Computed values

HSE06 gives a silver interstitial in a-Mg₁₄.₂₉Al₂₈.₅₇O₅₇.₁₄ (remark: this method missed its lab check; a learned potential made the glass; only 2 of 6 sites gave a value) a trap level σ over sites (vertical transition +2 → +3, energies from E_v) of 0.12 eV.
r²SCAN predicts that Ti3TaC (space group C2/m) has a shear modulus of 60.9 GPa, an E-modulus of 162 GPa, a Poisson's ratio σ of 0.33, a D_calc of 7.39 g/cm3, a B of 161 GPa and a universal anisotropic index of 2.2.